DFT results

compound & symmetry & system & method & result & experimental value \\
\hline
La₄Ti₃O₁₂ & No. 148 & O 1s XPS peak, reference: IrO2, in space group 136 & r2SCAN & EB measured from E_VBM 527.47 eV; core-level binding energy shift -2.53 eV; core-level shift in the initial-state approximation -3.66 eV; final-state contribution to the core-level shift 1.12 eV & - \\
rock salt EuSe & - & - & r2SCAN+rVV10 & site-resolved magnetic moment (Eu) 6.83 Bohr magnetons; site-resolved magnetic moment (Se) -0.07 Bohr magnetons & ordered moment 6.96 μB (NaCl type, for Eu, extrapolated to 0 K) \\